Computed values

## zinc-blende SiGe (F-43m)
r2SCAN results
conventional cell volume (8 atoms): 170.5 Å³
volume per atom: 21.31 Å³

## Cs4Ac3YTe8 (C2/m)
MACE-MPA-0 (machine-learned potential) results
conventional cell volume: 1448 Å³
number of atoms in the cell: 32

## Zr₂VRh (P4/mmm)
r2SCAN results
conventional cell volume: 71.10 Å³
number of atoms in the cell: 4
volume per atom: 17.78 Å³

## tin(II) bromide (P6₃/m)
PBEsol results
conventional cell volume: 551.4 Å³
number of atoms in the cell: 18

## Hf2Zr2GeSi (C2)
r2SCAN results
conventional cell volume (12 atoms): 231.6 Å³

## mercury titanate (R3̄)
HSE06 results
conventional cell volume (hexagonal axes, 30 atoms): 369.0 Å³
volume per atom: 12.30 Å³

## Hg₂AsBr (R3m)
PBE+D3(BJ) results
conventional cell volume (hexagonal axes): 383.6 Å³
number of formula units Z: 3
volume per atom: 31.96 Å³

## NbPd₃ (Pmmn)
PET-OMat-S (machine-learned potential) results
conventional cell volume: 125.0 Å³
number of formula units Z: 2
volume per atom: 15.62 Å³

## Au₂RuMoO₆ (Cmmm)
r2SCAN results
conventional cell volume (Z = 2): 240.4 Å³

## ruthenium tetraphosphide (C222₁)
optB88-vdW results
conventional cell volume (20 atoms): 321.3 Å³

## ScNi₄Zn₈ (I4/mmm)
PBE results
conventional cell volume (Z = 2): 360.6 Å³

## bismuth manganite (R3)
r²SCAN+U results
conventional cell volume (hexagonal axes, 30 atoms): 372.9 Å³
volume per atom: 12.43 Å³